{"compound": "cubic Sr2EuSbO6", "space_group": "Fm-3m, cubic", "system": "U: 5, valence: 3", "method": "r2SCAN+U, with Eu³⁺ and U = 5 eV", "energy position of the topmost occupied 4f state from r²SCAN+U [eV]": -2.7, "bottom of the unoccupied 4f states (r2SCAN+U) [eV]": 3.0}